Simulation summary

Sr3Ga3Ge2NbO14 (space group P321) / r2SCAN meta-GGA / max. EO coefficient r_ij 0.63 pm/V / maximum electro-optic figure of merit n³r 3.87 pm/V / highest n³r normalized by the relative permittivity in the field direction 0.32 pm/V
Ca4Al6CrO16 (space group I-4) / r2SCAN meta-GGA / max. EO coefficient r_ij 1.17 pm/V / maximum electro-optic figure of merit n³r 5.08 pm/V / highest n³r normalized by the relative permittivity in the field direction 0.64 pm/V
YBiSe3 (space group R3m) / r²SCAN and r²SCAN+rVV10 / max. EO coefficient r_ij 15.8 pm/V / maximum electro-optic figure of merit n³r 427 pm/V / highest n³r normalized by the relative permittivity in the field direction 30.6 pm/V
ZnSnP2 (space group P-4m2) / r2SCAN meta-GGA / max. EO coefficient r_ij 2.90 pm/V / maximum electro-optic figure of merit n³r 101 pm/V / highest n³r normalized by the relative permittivity in the field direction 7.82 pm/V